DFT results

ordered YMg0.5Zn1.5 in P-3m1
functional: r2SCAN
remark: metallic, and in good metals electrons carry most of the heat
Pugh ratio (K/G): 1.75
longitudinal speed of sound: 4.61 km/s
shear wave velocity: 2.62 km/s
v_m: 2.92 km/s
Debye temp.: 316 K
minimum lattice thermal conductivity κ_min: 0.73 W m⁻¹ K⁻¹

HgMo6S8 in R-3
functional: r2SCAN
remark: metallic, and in good metals electrons carry most of the heat
Pugh ratio (K/G): 2.65
longitudinal speed of sound: 4.16 km/s
shear wave velocity: 2.08 km/s
v_m: 2.34 km/s
Debye temp.: 262 K
minimum lattice thermal conductivity κ_min: 0.66 W m⁻¹ K⁻¹

ZnC2O4 in P2_1/c
functional: r2SCAN
Pugh ratio (K/G): 1.56
longitudinal speed of sound: 5.39 km/s
shear wave velocity: 3.17 km/s
v_m: 3.51 km/s
Debye temp.: 479 K
minimum lattice thermal conductivity κ_min: 1.4 W m⁻¹ K⁻¹

C8H7N3O4 in P-1
functional: r²SCAN+rVV10
Pugh ratio (K/G): 2.36
longitudinal speed of sound: 4.19 km/s
shear wave velocity: 2.18 km/s
v_m: 2.44 km/s
Debye temp.: 346 K
minimum lattice thermal conductivity κ_min: 1.1 W m⁻¹ K⁻¹